Computed values

compound; symmetry; functional; remark; result
MgAl2O4 spinel; Fd-3m; PET-OMat (a learned potential that was trained on PBE), at its own relaxed structure and not DFT's; -; "unit cell volume (Z = 8) 545.4 Å³; volume per atom 9.740 Å³"
Sb (elemental antimony); R-3, #148; DFT (PBE); -; "cell volume V (hexagonal axes) 751.3 Å³; number of atoms in the cell 24; volume per atom 31.30 Å³"
sphalerite-type zinc telluride; -; DFT-LDA; -; cell volume (8 atoms) 215.5 Å³
YTl2GaSe4; P2/m; PET-OMat-S (machine-learned potential); -; "unit cell volume 223.5 Å³; number of formula units Z 1"
Ag4 Fe1 Lu5; P4/mmm, #123; HSE06 hybrid DFT; doubtful; "volume of the conventional unit cell (Z = 1) 226.1 Å³; volume per atom 22.61 Å³"
NaAmNb4O12; I4/mmm; r2SCAN meta-GGA; -; "unit cell volume 484.9 Å³; number of atoms in the cell 36"
ordered GeS0.5Te0.375Se0.125; Cm, #8; rev-vdW-DF2; -; volume of the unit cell (32 atoms) 774.3 Å³
As1 Ca1 Cu1 O5; P212121, #19; r2SCAN meta-GGA; -; "volume of the unit cell 401.0 Å³; number of formula units Z 4"
Ba2InNbO6; P4/mmm; revPBE; -; unit cell volume (Z = 1) 153.6 Å³
C1 Cd1 Cr2; R3m, #160; rMS-RPBEl; doubtful; cell volume V (hexagonal axes, 12 atoms) 153.0 Å³
FrCdP; P4/nmm; PET-MAD-S 1.6 (machine-learned potential); -; "unit-cell volume 190.2 Å³; number of atoms in the cell 6"
Au7 Hg1; Fm-3m, #225; r2SCAN+rVV10; -; "volume of the unit cell 564.2 Å³; number of formula units Z 4"